Calculated properties

ZnLu$_{2}$O$_{4}$ in Pnma by r²SCAN -> volume of the conventional unit cell (28 atoms) 385.3 Å³
Sr$_{2}$GeO$_{4}$ in I4/mmm by r²SCAN -> volume of the unit cell 181.6 Å³, number of formula units Z 2, volume per atom 12.97 Å³
Rb2Cu2HfTe4 in C222 by r2SCAN+rVV10 -> conventional cell volume 558.4 Å³, number of atoms in the cell 18
Bi$_{4}$Ta$_{16}$Y$_{4}$Sb$_{5}$O$_{4}$ in Cmmm by r2SCAN+rVV10 -> unit cell volume (66 atoms) 1298 Å³, volume per atom 19.66 Å³